ScZr₂Si₂ [P4/mbm, #127] / DFT (r2SCAN) / site moments (Sc): 0.18 μB / site moments (Zr): 0.12 μB